First-principles data

When Ta4IrRuAl6 (space group P-3m1) is calculated with r2SCAN, the mass per unit volume is 10.69 g/cm3, the mean nearest-neighbour distance is 2.633 Å, the unit cell dimension a is 5.125 Å, the unit-cell edge length c is 8.051 Å, the mean separation ⟨d⟩ between ruthenium and its 6 closest neighbors is 2.505 Å and the mean separation ⟨d⟩ between iridium and its 6 closest neighbors is 2.517 Å. When ErSc2In3Se6 (space group C2/m) is calculated with r2SCAN+rVV10 (remark: 4f levels left out), the energy above the convex hull is 39 meV per atom and the mass per unit volume is 5.77 g/cm3. We ran r2SCAN on Zr₁₀KO₂N₉ (space group P-3m1) and found that its magnetization M is 0.00 μB per atom. We ran r2SCAN on PtPd₅Sc₄ (space group C2/m) and found that its real part of the dielectric function at 633 nm is -1.0 and its ε_2 at 633 nm is 15. We ran r2SCAN+rVV10 on a TlGaO₄H₂(100) slab (space group P2₁/m) and found that its surface ionization potential (semilocal DFT) is 7.41 eV and its surface χ (semilocal DFT) is 5.76 eV. We ran r2SCAN+U+rVV10 on InMn₂TlBr₈ (space group C2/m) and found that its average net Bader charge per Tl atom is 0.74 e, its average net Bader charge per Mn atom is 1.32 e, its average net Bader charge per In atom is 1.53 e and its average net Bader charge per Br atom is -0.61 e. When InTaS2 (space group P63/mmc) is calculated with r2SCAN+rVV10, the average volume per atom is 20.1 Å³ per atom. When Sr4Ga2Si5 (space group P2/m) is calculated with r2SCAN, the wavelength of the reflectance dip is 700 nm and the minimum reflectance of the dip is 41 %. When GaNdGe₂O₇ (space group P2₁/c) is calculated with r2SCAN, the C46 is -4.0 GPa. When BeHgSi2As4 (space group I-4) is calculated with LDA (remark: doubtful: it includes the strain energy of another functional's geometry), the ΔH_f is -0.08 eV per atom. We ran r2SCAN on a C14 Fe₂Hf(0001) slab (terminated by a half-occupied layer of Hf over 3 Fe) and found that its work function Φ is 3.41 eV. When NiV₃P₆O₂₄ (space group P1) is calculated with r2SCAN+U, the site-resolved magnetic moment (Ni) is 1.14 μ_B.